Computed values

| formula | symmetry | theory | result |
|---|---|---|---|
| epsilon-FeSi | P213 | MACE-MPA-0 (machine-learned potential) | conventional cell volume (Z = 4) 85.96 Å³ |
| monoclinic Sn4N5 | C2/m | MACE-MPA-0 (machine-learned potential) | unit cell volume (Z = 2) 249.5 Å³ |